Simulation summary

ThPtAl$_2$ (Cmcm) (non-spin-polarized) was studied in DFT-r2SCAN, where its formation enthalpy equals -0.94 eV/atom.

VTaCN (P-6m2) was studied in DFT-PBEsol, where its formation enthalpy equals -0.76 eV/atom.